## AcGa in Cmcm
r²SCAN results
Fermi-level density of states g(EF) in the presence of SOC: 0.55 per eV per atom

## Ni14IrSn in Amm2
r²SCAN results
Ni-3d N(EF) per eV per Ni atom: 1.11
Ir-5d N(EF) per eV per Ir atom: 0.66
Sn-5s N(EF) per eV per Sn atom: 0.076
Sn-5p N(EF) per eV per Sn atom: 0.18

## NbNiB in Cmcm
r²SCAN results
Nb-projected mean phonon frequency: 217 cm⁻¹
Ni-projected mean phonon frequency: 176 cm⁻¹
B-projected mean phonon frequency: 606 cm⁻¹

## Ba3AlP3 in Cmce
r2SCAN and r2SCAN+rVV10 results
highest polar LO phonon frequency: 410 cm⁻¹